PET-OMat-S+D3(BJ) (machine-learned potential) run on RbAgZnS2 in C2/c finished: energy of formation = -0.76 eV/atom
r²SCAN run on rhombohedral BeCdZn₂S₄ in R3m finished: energy of formation = -0.94 eV/atom
PBEsol+DMFT run on trigonal Ba₃HfMn₂O₉ in P3̄m1 finished: largest lasting moment of a d shell in the paramagnet = 2.979 μB, largest instantaneous moment of a d shell = 3.181 μB
r²SCAN run on tetragonal BaSr₂Mg in I4/mmm finished: cohesive energy = 1.86 eV/atom, density = 2.84 g/cm³